crystal, symmetry, theory, result
NbTe4, "P4/mcc, tetragonal", DFT-r2SCAN, cell volume 302.1 Å³; number of atoms in the cell 10
Pb4GeSn3, Amm2, DFT-HSE06, cell volume 587.2 Å³; number of formula units Z 2